{"formula": "orthorhombic Ba₃Y₂Zr₂Si₁₆N₂₈", "sg": "Cmm2", "case": "helium in an interstitial position (Heᵢ)", "xc": "r²SCAN", "binding energy of one added He atom [eV]": -0.07, "volume that one added He atom takes up [Å³]": 0.3, "change of the cell's net moment with one He atom added [μB]": 0.00}